DFT results

According to HSE06, ordered Cs₀.₅K₁.₅AgAs (#6) has a volume of 32 A^3/atom.
At the r2SCAN+rVV10 level, Mg₂FeRu₃Os₂Si₈ (#2) shows a volume of 14 A^3/atom.